Q: What does HSE06 give for LiYUS4 [Imma]?
A: The calculated band-gap energy is 2.22 eV.

Q: What does r2SCAN+rVV10 give for Sn3Se2S [P-3m1]?
A: The calculated band-gap energy is 0.00 eV.

Q: What does HSE06 give for Mn2ZrGe4O12 [P4/nbm]?
A: The calculated band-gap energy is 3.39 eV.

Task: estimate the HSE06 result for HfZrPtSe$_6$ [P3m1] (+1% biaxial strain in the (0001) plane, other dimensions held).
Answer: calculated band-gap energy 0.61 eV

Q: What does HISS give for the (110) face of Nb$_4$VIr$_5$ [P4/mmm] (8.0 Å film)?
A: The calculated band-gap energy is 0.00 eV.

Task: estimate the HSE06 result for CaSnS$_2$ [P2$_1$/c].
Answer: calculated band-gap energy 1.32 eV

Task: estimate the HSE06 result for PaPuO$_4$ [I4$_1$/amd].
Answer: calculated band-gap energy 1.56 eV

Q: What does r²SCAN give for Ca$_3$Tm$_2$UN$_6$ [C2/m] (remark: 4f levels left out)?
A: The calculated band-gap energy is 1.73 eV.

Q: What does HSE06 give for RhIn$_2$ [Cmc2$_1$] (-3% uniaxial strain along [001])?
A: The calculated band-gap energy is 0.00 eV.

Task: estimate the PBEsol+SOC result for Ho2CN2O2 [P-3m1].
Answer: calculated band-gap energy 0.32 eV

Q: What does HSE06 give for SrCa$_5$Mn$_4$Ga$_2$O$_{16}$ [Pm]?
A: The calculated band-gap energy is 0.00 eV.

Q: What does HSE06 give for ScHfO2 [P63/mmc] (on the lattice of ScHfN2)?
A: The calculated band-gap energy is 0.00 eV.

Task: estimate the HSE06 result for BaCdBiH [P3m1].
Answer: calculated band-gap energy 0.87 eV

Q: What does HSE06 with spin-orbit coupling give for BiScO$_4$ [P2/c]?
A: The calculated band-gap energy is 2.63 eV.

Task: estimate the HSE06 result for SrRu$_2$Ga$_3$ [P6/mmm] (on the lattice of CaRu2Ga3).
Answer: calculated band-gap energy 0.00 eV

Q: What does r2SCAN+D4 give for Au2(SeO3)2(SeO4) [Cmc21]?
A: The calculated band-gap energy is 1.40 eV.